Calculations on monoclinic La₃PuS₄ in No. 12 with r2SCAN yield a calculated E_g (with SOC) of 0.00 eV. With r2SCAN+rVV10, we obtain for trigonal AgCl₉Hg₂Rb₃ in No. 164 a calculated E_g (with SOC) of 0.00 eV.